Calculated properties

Electrons in Zn8TeSe7 (space group F-43m) was studied in r²SCAN+SOC, where its S (900 K, doping 1e+18 cm⁻³) equals -379 μV/K, its S (900 K, doping 1e+19 cm⁻³) equals -194 μV/K and its S (900 K, doping 1e+20 cm⁻³) equals -67 μV/K.
Within HSE06+SOC, holes in NaLi2PO4 (space group Pnma) (remark: The holes are so heavy that they may hop rather than move in bands, which the calculation assumes) is found to have a S (900 K, doping 1e+18 cm⁻³) of 876 μV/K, a S (900 K, doping 1e+19 cm⁻³) of 678 μV/K, a S (900 K, doping 1e+20 cm⁻³) of 480 μV/K and a S (900 K, doping 1e+21 cm⁻³) of 282 μV/K.
Holes in ThRh2 (space group P63/mmc) was studied in r²SCAN+SOC (remark: The undoped crystal's own electrons and holes change the coefficient by 10 μV/K or more up to 10²¹ per cm³ at 300 K, up to 10²¹ at 600 K and up to 10²¹ at 900 K, and the second set's often at heavier doping and lower temperature too. Those values, of which some even have their sign reversed, hang on the overlap, and on giving electrons and holes the same relaxation time. HSE06 gives these bands no gap), where its S (900 K, doping 1e+18 cm⁻³) equals -6 μV/K, its S (900 K, doping 1e+19 cm⁻³) equals -6 μV/K, its S (900 K, doping 1e+20 cm⁻³) equals -4 μV/K and its S (900 K, doping 1e+21 cm⁻³) equals 14 μV/K.
Within HSE06+SOC, free holes in wolframite-type scandium tantalate is found to have a S (900 K, doping 1e+18 cm⁻³) of 882 μV/K, a S (900 K, doping 1e+19 cm⁻³) of 684 μV/K, a S (900 K, doping 1e+20 cm⁻³) of 486 μV/K and a S (900 K, doping 1e+21 cm⁻³) of 289 μV/K.
Within r²SCAN+SOC, free holes in glaserite-type tripotassium sodium diselenate (space group P-3m1, No. 164) (remark: The holes are so heavy that they may hop rather than move in bands, which the calculation assumes) is found to have a S (900 K, doping 1e+18 cm⁻³) of 903 μV/K, a S (900 K, doping 1e+19 cm⁻³) of 704 μV/K, a S (900 K, doping 1e+20 cm⁻³) of 506 μV/K and a S (900 K, doping 1e+21 cm⁻³) of 307 μV/K.
Free holes in alpha-triphosphorus pentanitride (space group C2/c, No. 15) was studied in r²SCAN+SOC, where its S (900 K, doping 1e+18 cm⁻³) equals 672 μV/K, its S (900 K, doping 1e+19 cm⁻³) equals 474 μV/K and its S (900 K, doping 1e+20 cm⁻³) equals 283 μV/K.
N-type carriers in Zn2Ba3As4 (space group C2/m, No. 12) was studied in r²SCAN+SOC (remark: The undoped crystal's own electrons and holes change the coefficient by 10 μV/K or more up to 10²⁰ per cm³ at 300 K, up to 10²⁰ at 600 K and up to 10²⁰ at 900 K, and the second set's often at heavier doping and lower temperature too. Those values hang on the overlap, and on giving electrons and holes the same relaxation time. r2SCAN can close a real gap. HSE06 gives these bands no gap), where its S (900 K, doping 1e+18 cm⁻³) equals -16 μV/K, its S (900 K, doping 1e+19 cm⁻³) equals -18 μV/K, its S (900 K, doping 1e+20 cm⁻³) equals -31 μV/K and its S (900 K, doping 1e+21 cm⁻³) equals -35 μV/K.
Within r²SCAN+SOC, n-type carriers in PbCuTm (space group P6_3mc, No. 186) (remark: The undoped crystal's own electrons and holes change the coefficient by 10 μV/K or more up to 10²¹ per cm³ at 300 K, up to 10²¹ at 600 K and up to 10²¹ at 900 K, and the second set's often at heavier doping and lower temperature too. Those values hang on the overlap, and on giving electrons and holes the same relaxation time. r2SCAN can close a real gap. In the DFT code and without spin-orbit coupling, HSE06 gives these bands no gap) is found to have a S (900 K, doping 1e+18 cm⁻³) of -33 μV/K, a S (900 K, doping 1e+19 cm⁻³) of -34 μV/K, a S (900 K, doping 1e+20 cm⁻³) of -35 μV/K and a S (900 K, doping 1e+21 cm⁻³) of -38 μV/K.
Within r²SCAN+SOC, electrons in KSn2Cl5 (space group I4/mcm) is found to have a S (900 K, doping 1e+18 cm⁻³) of -670 μV/K, a S (900 K, doping 1e+19 cm⁻³) of -473 μV/K, a S (900 K, doping 1e+20 cm⁻³) of -281 μV/K and a S (900 K, doping 1e+21 cm⁻³) of -132 μV/K.
Holes in Nd(OH)2Cl (space group P21/m) was studied in HSE06 hybrid DFT, where its S (900 K, doping 1e+18 cm⁻³) equals 798 μV/K, its S (900 K, doping 1e+19 cm⁻³) equals 600 μV/K, its S (900 K, doping 1e+20 cm⁻³) equals 402 μV/K and its S (900 K, doping 1e+21 cm⁻³) equals 212 μV/K.
N-type carriers in Cd2As3I (space group C2/c, No. 15) was studied in r²SCAN+SOC, where its S (900 K, doping 1e+18 cm⁻³) equals -571 μV/K, its S (900 K, doping 1e+19 cm⁻³) equals -380 μV/K, its S (900 K, doping 1e+20 cm⁻³) equals -200 μV/K and its S (900 K, doping 1e+21 cm⁻³) equals -72 μV/K.
Within HSE06+SOC, holes in AgOCN (space group P21/m) is found to have a S (900 K, doping 1e+18 cm⁻³) of 768 μV/K, a S (900 K, doping 1e+19 cm⁻³) of 570 μV/K, a S (900 K, doping 1e+20 cm⁻³) of 372 μV/K and a S (900 K, doping 1e+21 cm⁻³) of 180 μV/K.
Within r²SCAN+SOC, electrons in Na3Ca2TaO6 (space group Fddd) is found to have a S (900 K, doping 1e+18 cm⁻³) of -739 μV/K, a S (900 K, doping 1e+19 cm⁻³) of -541 μV/K, a S (900 K, doping 1e+20 cm⁻³) of -344 μV/K and a S (900 K, doping 1e+21 cm⁻³) of -160 μV/K.
Free holes in cotunnite hafnium oxide was studied in HSE06+SOC, where its S (900 K, doping 1e+18 cm⁻³) equals 822 μV/K, its S (900 K, doping 1e+19 cm⁻³) equals 624 μV/K, its S (900 K, doping 1e+20 cm⁻³) equals 426 μV/K and its S (900 K, doping 1e+21 cm⁻³) equals 236 μV/K.
N-type carriers in In3CuP2S2 (space group P-4m2, No. 115) was studied in r²SCAN+SOC (remark: The undoped crystal's own electrons and holes change the coefficient by 10 μV/K or more up to 10¹⁸ per cm³ at 600 K and up to 10¹⁹ at 900 K, and the second set's often at heavier doping and lower temperature too. Those values hang on the gap, and on giving electrons and holes the same relaxation time. r2SCAN usually makes a gap too narrow. HSE06 gives these bands a gap of 1.02 eV), where its S (900 K, doping 1e+18 cm⁻³) equals -147 μV/K, its S (900 K, doping 1e+19 cm⁻³) equals -142 μV/K and its S (900 K, doping 1e+20 cm⁻³) equals -75 μV/K.
Within HSE06+SOC, electrons in Ba3GeO (space group Pnma) is found to have a S (900 K, doping 1e+18 cm⁻³) of -110 μV/K, a S (900 K, doping 1e+19 cm⁻³) of -328 μV/K, a S (900 K, doping 1e+20 cm⁻³) of -210 μV/K and a S (900 K, doping 1e+21 cm⁻³) of -85 μV/K.
Within r²SCAN+SOC, free holes in K2YF5 (potassium yttrium pentafluoride) (space group Pnma, No. 62) (remark: The holes are so heavy that they may hop rather than move in bands, which the calculation assumes) is found to have a S (900 K, doping 1e+18 cm⁻³) of 868 μV/K, a S (900 K, doping 1e+19 cm⁻³) of 670 μV/K, a S (900 K, doping 1e+20 cm⁻³) of 471 μV/K and a S (900 K, doping 1e+21 cm⁻³) of 273 μV/K.
Free holes in BaGaBO3F2 (space group P6_3/m, No. 176) was studied in r²SCAN+SOC, where its S (900 K, doping 1e+18 cm⁻³) equals 845 μV/K, its S (900 K, doping 1e+19 cm⁻³) equals 647 μV/K, its S (900 K, doping 1e+20 cm⁻³) equals 448 μV/K and its S (900 K, doping 1e+21 cm⁻³) equals 248 μV/K.
Within HSE06+SOC, n-type carriers in ZnCaSrAsP (space group Cmc2_1, No. 36) is found to have a S (900 K, doping 1e+18 cm⁻³) of -547 μV/K, a S (900 K, doping 1e+19 cm⁻³) of -351 μV/K, a S (900 K, doping 1e+20 cm⁻³) of -172 μV/K and a S (900 K, doping 1e+21 cm⁻³) of -73 μV/K.
Within HSE06+SOC, n-type carriers in CuLuO2 (space group P6_3/mmc, No. 194) is found to have a S (900 K, doping 1e+18 cm⁻³) of -698 μV/K, a S (900 K, doping 1e+19 cm⁻³) of -501 μV/K, a S (900 K, doping 1e+20 cm⁻³) of -311 μV/K and a S (900 K, doping 1e+21 cm⁻³) of -150 μV/K.
Electrons in BiN2F5 (space group Immm) was studied in r²SCAN+SOC, where its S (900 K, doping 1e+18 cm⁻³) equals -718 μV/K, its S (900 K, doping 1e+19 cm⁻³) equals -520 μV/K, its S (900 K, doping 1e+20 cm⁻³) equals -324 μV/K and its S (900 K, doping 1e+21 cm⁻³) equals -146 μV/K.
Within r²SCAN+SOC, n-type carriers in SrLiN (space group P4_2/mmc, No. 131) (remark: The undoped crystal's own electrons and holes change the coefficient by 10 μV/K or more up to 10¹⁸ per cm³ at 900 K, and the second set's often at heavier doping and lower temperature too. Those values hang on the gap, and on giving electrons and holes the same relaxation time. r2SCAN usually makes a gap too narrow. HSE06 gives these bands a gap of 1.14 eV) is found to have a S (900 K, doping 1e+18 cm⁻³) of -323 μV/K, a S (900 K, doping 1e+19 cm⁻³) of -276 μV/K and a S (900 K, doping 1e+20 cm⁻³) of -115 μV/K.
N-type carriers in Rh3HfB (space group Pm-3m, No. 221) was studied in HSE06+SOC, where its S (900 K, doping 1e+20 cm⁻³) equals -92 μV/K.
Free holes in BiLa3O6 (space group R-3, No. 148) was studied in HSE06+SOC, where its S (900 K, doping 1e+18 cm⁻³) equals 739 μV/K, its S (900 K, doping 1e+19 cm⁻³) equals 540 μV/K, its S (900 K, doping 1e+20 cm⁻³) equals 341 μV/K and its S (900 K, doping 1e+21 cm⁻³) equals 132 μV/K.
Holes in Ba2Ag2TeSF2 (space group P4mm) was studied in r²SCAN+SOC, where its S (900 K, doping 1e+18 cm⁻³) equals 661 μV/K, its S (900 K, doping 1e+19 cm⁻³) equals 463 μV/K, its S (900 K, doping 1e+20 cm⁻³) equals 271 μV/K and its S (900 K, doping 1e+21 cm⁻³) equals 125 μV/K.
Within r²SCAN+SOC, n-type carriers in Al4As2O9 (space group Pbam, No. 55) is found to have a S (900 K, doping 1e+18 cm⁻³) of -623 μV/K, a S (900 K, doping 1e+19 cm⁻³) of -426 μV/K, a S (900 K, doping 1e+20 cm⁻³) of -234 μV/K and a S (900 K, doping 1e+21 cm⁻³) of -88 μV/K.
Within HSE06+SOC, free holes in PbAs2O6 (space group P-31m, No. 162) is found to have a S (900 K, doping 1e+18 cm⁻³) of 659 μV/K, a S (900 K, doping 1e+19 cm⁻³) of 462 μV/K, a S (900 K, doping 1e+20 cm⁻³) of 270 μV/K and a S (900 K, doping 1e+21 cm⁻³) of 126 μV/K.
N-type carriers in As2P (space group C2/m, No. 12) was studied in HSE06+SOC, where its S (900 K, doping 1e+18 cm⁻³) equals -661 μV/K, its S (900 K, doping 1e+19 cm⁻³) equals -464 μV/K, its S (900 K, doping 1e+20 cm⁻³) equals -272 μV/K and its S (900 K, doping 1e+21 cm⁻³) equals -115 μV/K.
Free holes in AlRb3O3 (space group C2/m, No. 12) was studied in HSE06+SOC (remark: The holes are so heavy that they may hop rather than move in bands, which the calculation assumes), where its S (900 K, doping 1e+18 cm⁻³) equals 848 μV/K, its S (900 K, doping 1e+19 cm⁻³) equals 649 μV/K, its S (900 K, doping 1e+20 cm⁻³) equals 451 μV/K and its S (900 K, doping 1e+21 cm⁻³) equals 254 μV/K.
Within HSE06+SOC, n-type carriers in NaCl-type strontium sulfide is found to have a S (900 K, doping 1e+18 cm⁻³) of -636 μV/K, a S (900 K, doping 1e+19 cm⁻³) of -438 μV/K, a S (900 K, doping 1e+20 cm⁻³) of -245 μV/K and a S (900 K, doping 1e+21 cm⁻³) of -88 μV/K.
Within r²SCAN+SOC, holes in SrTiO3 (space group P21/m) is found to have a S (900 K, doping 1e+18 cm⁻³) of 822 μV/K, a S (900 K, doping 1e+19 cm⁻³) of 624 μV/K, a S (900 K, doping 1e+20 cm⁻³) of 426 μV/K and a S (900 K, doping 1e+21 cm⁻³) of 229 μV/K.
N-type carriers in Sn2TeS6 (space group P-31m, No. 162) was studied in r²SCAN+SOC (remark: The undoped crystal's own electrons and holes change the coefficient by 10 μV/K or more up to 10¹⁸ per cm³ at 900 K, and the second set's often at heavier doping and lower temperature too. Those values hang on the gap, and on giving electrons and holes the same relaxation time. r2SCAN usually makes a gap too narrow. HSE06 gives these bands a gap of 1.36 eV), where its S (900 K, doping 1e+18 cm⁻³) equals -535 μV/K, its S (900 K, doping 1e+19 cm⁻³) equals -524 μV/K, its S (900 K, doping 1e+20 cm⁻³) equals -331 μV/K and its S (900 K, doping 1e+21 cm⁻³) equals -148 μV/K.